Simulation summary

compound & space group & theory & result \\
\hline
PdP2O6 & Pmna & r2SCAN & vibrational contribution to the entropy at 50 K 11.7 J/(mol K); vibrational contribution to the entropy at 100 K 36.9 J/(mol K); vibrational contribution to the entropy at 200 K 90.0 J/(mol K); vibrational contribution to the entropy at 298 K 138.6 J/(mol K); vibrational contribution to the entropy at 600 K 254.7 J/(mol K); vibrational contribution to the entropy at 1000 K 357.3 J/(mol K) \\
Sc$_{5}$Te$_{4}$ & I4/m & r2SCAN+rVV10 & ΔE$_{hull}$ 68 meV atom⁻¹; energy of cohesion 4.61 eV per atom; N(E$_{F}$) 0.69 per eV per atom; Sommerfeld constant without mass enhancement 14.58 mJ/(mol K²); crystal density 5.08 g/cm3; spin-orbit-corrected formation energy per atom -1.149 eV per atom \\
EuTl$_{2}$Sn & Cmcm & r2SCAN & ΔE$_{hull}$ 16 meV atom⁻¹; energy of cohesion 2.79 eV per atom; N(E$_{F}$) 0.39 per eV per atom; Sommerfeld constant without mass enhancement 3.68 mJ/(mol K²); crystal density 9.91 g/cm3; spin-orbit-corrected formation energy per atom -0.408 eV per atom \\
Ir$_{3}$Ge$_{7}$ & Im$\bar{3}$m & r2SCAN, harmonic, at constant volume & r2SCAN harmonic phonon heat capacity at 298 K 235 J/(mol K) \\